Simulation summary

| Compound | Symmetry | System | Method | Remark | Zero-phonon transition energy for electron capture by the q = -1 defect [eV] | Lattice reorganization energy λ (e⁻ capture, initial q = -1) [eV] | Mean phonon energy of the q → q − 1 electron-capture transition with q = -1 [meV] | Huang–Rhys factor (lower bound) for electron capture in the -1 charge state | Classical nonradiative multiphonon (NMP) barrier for electron capture in charge state -1 [eV] | Emission peak energy for radiative electron capture in charge state -1 [eV] |
|---|---|---|---|---|---|---|---|---|---|---|
| MgCd3Te4 | I-42m | V_Cd center, Wyckoff 4d, x = 0, y = 0.5, z = 0.25 | r²SCAN+rVV10 with HSE06 band edges | further charges may be stable | 1.08 | 0.37 | 15 | 25.1 | 0.34 | 0.71 |